According to r2SCAN+U, MnFe(PO4)2 [Pmn21] has a S_vib(50 K) of 8 J/(mol K), a S_vib(100 K) of 40 J/(mol K), a S_vib(200 K) of 115 J/(mol K), a S_vib(298 K) of 184 J/(mol K), a S_vib(600 K) of 343 J/(mol K) and a S_vib(1000 K) of 482 J/(mol K).
According to r2SCAN+rVV10, tin oxalate (SnC2O4) [C2/c] has a S_vib(50 K) of 17.5 J/(mol K), a S_vib(100 K) of 46.9 J/(mol K), a S_vib(200 K) of 96.6 J/(mol K), a S_vib(298 K) of 136.5 J/(mol K), a S_vib(600 K) of 224.0 J/(mol K) and a S_vib(1000 K) of 301.0 J/(mol K).
According to r2SCAN+rVV10, Na2TcBr6 [P21/c] has a S_vib(50 K) of 70.2 J/(mol K), a S_vib(100 K) of 168.3 J/(mol K), a S_vib(200 K) of 302.4 J/(mol K), a S_vib(298 K) of 387.0 J/(mol K), a S_vib(600 K) of 541.8 J/(mol K) and a S_vib(1000 K) of 655.2 J/(mol K).
According to r2SCAN, LiScP2O7 [P21] has a S_vib(50 K) of 9 J/(mol K), a S_vib(100 K) of 36 J/(mol K), a S_vib(200 K) of 104 J/(mol K), a S_vib(298 K) of 166 J/(mol K), a S_vib(600 K) of 311 J/(mol K) and a S_vib(1000 K) of 438 J/(mol K).
According to r2SCAN+rVV10, AlPS4 [P-42c] has a S_vib(50 K) of 20.4 J/(mol K), a S_vib(100 K) of 53.4 J/(mol K), a S_vib(200 K) of 110.4 J/(mol K), a S_vib(298 K) of 155.4 J/(mol K), a S_vib(600 K) of 249.0 J/(mol K) and a S_vib(1000 K) of 322.8 J/(mol K).
At the r2SCAN level, Nd4O4Se3 [Amm2] shows a S_vib(50 K) of 35 J/(mol K), a S_vib(100 K) of 109 J/(mol K), a S_vib(200 K) of 233 J/(mol K), a S_vib(298 K) of 323 J/(mol K), a S_vib(600 K) of 503 J/(mol K) and a S_vib(1000 K) of 640 J/(mol K).
At the r2SCAN level, KNaLaNbO5 [P4/nmm] shows a S_vib(50 K) of 18.9 J/(mol K), a S_vib(100 K) of 63.9 J/(mol K), a S_vib(200 K) of 149.4 J/(mol K), a S_vib(298 K) of 216.9 J/(mol K), a S_vib(600 K) of 356.4 J/(mol K) and a S_vib(1000 K) of 467.1 J/(mol K).
According to r2SCAN+rVV10, Hg3HfSe2Cl6 [P21/c] has a S_vib(50 K) of 108 J/(mol K), a S_vib(100 K) of 228 J/(mol K), a S_vib(200 K) of 398 J/(mol K), a S_vib(298 K) of 509 J/(mol K), a S_vib(600 K) of 713 J/(mol K) and a S_vib(1000 K) of 865 J/(mol K).
According to r2SCAN+rVV10, CoMnSe2 [P-4m2] has a S_vib(50 K) of 22.0 J/(mol K), a S_vib(100 K) of 56.8 J/(mol K), a S_vib(200 K) of 112.0 J/(mol K), a S_vib(298 K) of 148.8 J/(mol K), a S_vib(600 K) of 216.4 J/(mol K) and a S_vib(1000 K) of 266.8 J/(mol K).
According to r2SCAN, dysprosium orthotantalate (DyTaO4) [C2/c] has a S_vib(50 K) of 8.4 J/(mol K), a S_vib(100 K) of 31.8 J/(mol K), a S_vib(200 K) of 80.4 J/(mol K), a S_vib(298 K) of 121.2 J/(mol K), a S_vib(600 K) of 210.6 J/(mol K) and a S_vib(1000 K) of 283.2 J/(mol K).
At the r2SCAN level, CaPtF6 [R-3] shows a S_vib(50 K) of 26.4 J/(mol K), a S_vib(100 K) of 68.8 J/(mol K), a S_vib(200 K) of 146.4 J/(mol K), a S_vib(298 K) of 207.2 J/(mol K), a S_vib(600 K) of 332.0 J/(mol K) and a S_vib(1000 K) of 430.4 J/(mol K).
According to r2SCAN, CaIn2F8 [C2/m] has a S_vib(50 K) of 28 J/(mol K), a S_vib(100 K) of 86 J/(mol K), a S_vib(200 K) of 198 J/(mol K), a S_vib(298 K) of 286 J/(mol K), a S_vib(600 K) of 462 J/(mol K) and a S_vib(1000 K) of 598 J/(mol K).
According to r2SCAN+U, Na3FeO3 [P21/c] has a S_vib(50 K) of 8.4 J/(mol K), a S_vib(100 K) of 39.2 J/(mol K), a S_vib(200 K) of 107.1 J/(mol K), a S_vib(298 K) of 161.0 J/(mol K), a S_vib(600 K) of 270.9 J/(mol K) and a S_vib(1000 K) of 357.7 J/(mol K).
According to r2SCAN+rVV10, VSb2Se4 [C2/m] has a S_vib(50 K) of 42.7 J/(mol K), a S_vib(100 K) of 112.0 J/(mol K), a S_vib(200 K) of 212.8 J/(mol K), a S_vib(298 K) of 278.6 J/(mol K), a S_vib(600 K) of 397.6 J/(mol K) and a S_vib(1000 K) of 486.5 J/(mol K).
At the r2SCAN level, Pd3S2 [R32] shows a S_vib(50 K) of 17.5 J/(mol K), a S_vib(100 K) of 55.0 J/(mol K), a S_vib(200 K) of 119.0 J/(mol K), a S_vib(298 K) of 164.0 J/(mol K), a S_vib(600 K) of 248.0 J/(mol K) and a S_vib(1000 K) of 311.0 J/(mol K).
At the r2SCAN level, orthorhombic perovskite potassium cadmium trifluoride (KCdF3) shows a S_vib(50 K) of 20.0 J/(mol K), a S_vib(100 K) of 58.5 J/(mol K), a S_vib(200 K) of 121.0 J/(mol K), a S_vib(298 K) of 165.0 J/(mol K), a S_vib(600 K) of 248.0 J/(mol K) and a S_vib(1000 K) of 311.0 J/(mol K).